DFT results

Compound	Space group	Functional	Result
TiP-type HfAs	P63/mmc	DFT-r2SCAN	unit cell volume 158.1 Å³; number of formula units Z 4
SrTiO3	R3m	SCAN	cell volume (hexagonal axes, Z = 3) 179.9 Å³; volume per atom 11.99 Å³
orthorhombic KVHFCl2	Pmmm, #47	DFT-PBEsol	unit cell volume 112.7 Å³; number of formula units Z 1
monoclinic SrMoWS6	C2/c, #15	PET-OMAD-S (machine-learned potential)	volume of the conventional unit cell 826.7 Å³; number of formula units Z 4
Ir3S8	R-3	DFT-r2SCAN	unit cell volume (hexagonal axes) 551.4 Å³; number of formula units Z 3; volume per atom 16.71 Å³
tetragonal YTaO4	I41/amd, #141	PET-OMAD-S (machine-learned potential)	volume of the unit cell (24 atoms) 346.7 Å³
monoclinic ordered Si0.5Ge2.5C2	Cm, #8	GFN1-xTB (tight binding)	unit cell volume (20 atoms) 282.2 Å³
tetragonal KBa2Bi2O7	I4mm, #107	r2SCAN+rVV10	conventional cell volume 400.8 Å³; number of atoms in the cell 24
orthorhombic GdLu3O6	Ibca, #73	DFT-r2SCAN	cell volume (Z = 8) 1148 Å³
tetragonal TmNi4Be4	I4/mmm, #139	DFT-PBE	unit cell volume 203.0 Å³; number of atoms in the cell 18
trigonal ScY2Al3N6	P3m1, #156	DFT-PBEsol	unit cell volume 160.5 Å³; number of formula units Z 1
MoTcAlB2	Cmcm	DFT-r2SCAN	unit cell volume (20 atoms) 214.8 Å³; volume per atom 10.74 Å³
Mg4CdTe5	R3m	DFT-r2SCAN	unit cell volume (hexagonal axes) 1021 Å³; number of formula units Z 3
tetragonal AcOCl	P4/nmm, #129	r2SCAN+rVV10	cell volume (6 atoms) 127.4 Å³; volume per atom 21.23 Å³
monoclinic Mo2CoPtSi8	P2/m, #10	DFT (LDA)	volume of the conventional unit cell (12 atoms) 174.8 Å³
ZnMo2O7	P21	DFT-r2SCAN	conventional cell volume 299.6 Å³; number of formula units Z 2
CuV2S4	Cm	DFT-r2SCAN	cell volume (Z = 4) 492.5 Å³
chalcopyrite MnGeP2	-	rev-vdW-DF2	volume of the conventional unit cell (16 atoms) 319.7 Å³; volume per atom 19.98 Å³
cubic CaZrF6	Fm-3m	AM05	conventional cell volume 612.1 Å³; number of formula units Z 4
rhombohedral Cd4ZnS4Se	R3m, #160	DFT-r2SCAN	volume of the conventional unit cell (hexagonal axes) 745.2 Å³; number of formula units Z 3
Ga2Al3As3Sb2	R3m	PET-OMat-S (machine-learned potential)	unit cell volume (hexagonal axes) 789.5 Å³; number of atoms in the cell 30
Re2GaC	P63/mmc	DFT-PBEsol	unit-cell volume (Z = 2) 98.38 Å³; volume per atom 12.30 Å³
MgPtGa3	I4mm	DFT-PBEsol	conventional cell volume 175.2 Å³; number of formula units Z 2
Li3Ni3MnO8	C2/m	r2SCAN+U	volume of the unit cell 270.3 Å³; number of atoms in the cell 30
trigonal TaNb3Ti2C3	P3m1, #156	DFT-r2SCAN	unit cell volume 123.3 Å³; number of atoms in the cell 9; volume per atom 13.70 Å³
Sr5CaHfO8	Immm	MACE-MPA-0 (machine-learned potential)	volume of the unit cell (30 atoms) 516.7 Å³; volume per atom 17.22 Å³
half-Heusler TiCoAs	F-43m, #216	r2SCAN+rVV10	cell volume V (Z = 4) 171.7 Å³
tetragonal ScGa2AlN4	P-42m, #111	DFT-PBEsol	cell volume 94.68 Å³; number of formula units Z 1
YSc2InP	P4/mmm	SevenNet-l3i5 (machine-learned potential)	unit-cell volume 126.0 Å³; number of atoms in the cell 5
orthorhombic YbRuO3	Pnma, #62	DFT-PBEsol	cell volume V 220.9 Å³; number of atoms in the cell 20
tetragonal Ba2HfPbO6	P4/mmm, #123	DFT-PBEsol	cell volume V (Z = 1) 149.9 Å³; volume per atom 14.99 Å³
tetragonal WO3	P-421m, #113	CHGNet 0.3.0 (machine-learned potential)	unit cell volume (16 atoms) 231.9 Å³